Computed values

Within r2SCAN+U, Mg4Co5Te3O18 (space group C2/c) is found to have a formation energy of -1.78 eV/atom.
Pd₅In (space group R32) was studied in DFT (r2SCAN), where its formation energy equals -0.33 eV/atom.
Within DFT (LDA), ordered Zr₀.₅Ti₀.₅Si (space group P2₁/m) (remark: doubtful: it includes the strain energy of another functional's geometry) is found to have a formation energy of -0.89 eV/atom.
cubic indium germanate was studied in DFT (r2SCAN), where its formation energy equals -1.84 eV/atom.
Within DFT (r2SCAN), Pd₅Pt (space group P-6m2) is found to have a formation energy of 0.03 eV/atom.
A random alloy of Pb0.745Mg0.255S (space group Fm-3m) was studied in r2SCAN+rVV10, where its formation energy equals -0.88 eV/atom.
ZnInGeN₃ (space group Cc) was studied in DFT (r2SCAN), where its formation energy equals -0.23 eV/atom.
MgZr₂SnO₆ (space group R-3) was studied in r2SCAN+rVV10, where its formation energy equals -3.04 eV/atom.
An ultrathin sheet of HfTiSe₃Te (space group Pm) (1L) was studied in rVV10, where its formation energy equals -0.95 eV/atom.
IrPtCu₂Al₄ (space group Cmm2) was studied in DFT (PBEsol), where its formation energy equals -0.62 eV/atom.
Within DFT (PBEsol), In6NP4As (space group P3m1) is found to have a formation energy of -0.07 eV/atom.
Within DFT (LDA), CaBi₂SnO₆ (space group R3) is found to have a formation energy of -2.03 eV/atom.
Sn₂VSe₅Te (space group P3m1) was studied in r2SCAN+rVV10, where its formation energy equals -0.45 eV/atom.
TaMnRuPt (space group Pmmm) was studied in DFT (r2SCAN), where its formation energy equals -0.51 eV/atom.
Bi₆CuHf₆S₁₉Cl₅ (space group P2₁/m) was studied in r2SCAN+rVV10, where its formation energy equals -1.21 eV/atom.
Within DFT (PBEsol), SrZn₂GaGe (space group I4mm) is found to have a formation energy of -0.41 eV/atom.